DFT results

[r2SCAN+rVV10 with HSE06 band edges] R-3m Ba3As2O8(01-12) on Fd-3m Co3O4(110): valence band offset E_v(Ba₃As₂O₈) − E_v(Co₃O₄) = -1.83 eV, conduction band offset E_c(Ba₃As₂O₈) − E_c(Co₃O₄) = 1.23 eV
[HSEsol] Fe2BP3O12 (P63/m): calculated smallest direct gap = 4.19 eV
[r2SCAN meta-GGA] tetragonal Pd12 Y3 Zr1 (P4/mmm): electronic DOS at the Fermi energy = 0.25 per eV per atom
[r2SCAN+rVV10] La8As4PSe3 (R-3m): mean atoms-in-molecules (AIM) basin volume for La = 23.0 Å^3, mean atoms-in-molecules (AIM) basin volume for As = 34.9 Å^3, mean atoms-in-molecules (AIM) basin volume for P = 33.9 Å^3, mean atoms-in-molecules (AIM) basin volume for Se = 33.7 Å^3